DFT results

Task: estimate the r2SCAN+U result for lithium cobalt aluminum oxide (LiCo<sub>4</sub>AlO<sub>8</sub>) in F-43m, No. 216.
Answer: magnetic moment 0.00 μB per formula unit

Q: What does r2SCAN give for the Ta-W-Re compound Ta<sub>2</sub>W<sub>3</sub>Re<sub>2</sub> in I4/mmm, No. 139?
A: The magnetic moment is 0.00 μB per formula unit.

Q: What does PBE+rVV10L give for Mn<sub>2</sub>AsCl in P-6m2, No. 187?
A: The magnetic moment is 0.00 μB per formula unit.

Q: What does r2SCAN give for the Zr-Pt compound Zr<sub>9</sub>Pt<sub>11</sub> in I4/m, No. 87?
A: The magnetic moment is 0.00 μB per formula unit.

Task: estimate the PBE result for potassium manganese arsenide (K<sub>7</sub>MnAs<sub>4</sub>) in Pmn2<sub>1</sub>, No. 31 (remark: another spin order may be lower).
Answer: magnetic moment 2.00 μB per formula unit

Task: estimate the r2SCAN+rVV10 result for iron chromium tin oxide (FeCr<sub>2</sub>SnO<sub>6</sub>) in R3, No. 146 (remark: another spin order may be lower).
Answer: magnetic moment 2.0 μB per formula unit

Task: estimate the r2SCAN result for potassium niobium oxide (KNbO<sub>3</sub>) in P-1, No. 2.
Answer: magnetic moment 0.00 μB per formula unit

Task: estimate the PBE result for the Co-Ni-Pt compound Co<sub>4</sub>NiPt in P-6, No. 174.
Answer: magnetic moment 7.95 μB per formula unit

Task: estimate the r2SCAN result for the Ni-Fe compound NiFe in C2, No. 5 (remark: another spin order may be lower).
Answer: magnetic moment 3.50 μB per formula unit

Q: What does r2SCAN give for the La-Pt-Cu-Sn compound LaPtCuSn<sub>2</sub> in P4/nmm, No. 129?
A: The magnetic moment is 0.00 μB per formula unit.

Q: What does RPBE give for Heusler Ni<sub>2</sub>MnIn?
A: The magnetic moment is 4.37 μB per formula unit.

Q: What does PBEsol give for the Co-Cu compound CoCu<sub>2</sub> in Fm-3m, No. 225 (remark: another spin order may be lower)?
A: The magnetic moment is 1.63 μB per formula unit.

Q: What does r2SCAN+U+rVV10 give for Magnéli phase V<sub>5</sub>O<sub>9</sub>?
A: The magnetic moment is 7.0 μB per formula unit.

Q: What does r2SCAN+D4 give for W<sub>2</sub>O<sub>3</sub>I<sub>2</sub>F<sub>2</sub> in C2/m, No. 12?
A: The magnetic moment is 0.00 μB per formula unit.

Q: What does HSE06 give for the Dy-Ni-In compound DyNiIn<sub>2</sub> in Cmcm, No. 63 (remark: another spin order may be lower)?
A: The magnetic moment is 5.24 μB per formula unit.

Task: estimate the r2SCAN+rVV10 result for barium yttrium silver selenide (BaYAgSe<sub>3</sub>) in Cmcm, No. 63.
Answer: magnetic moment 0.00 μB per formula unit